NaPd6PuO8 (Pm-3) was studied in r2SCAN, where its formation energy equals -1.24 eV/atom.

LiPm2IrO6 (P21/c) was studied in r2SCAN, where its formation energy equals -2.55 eV/atom.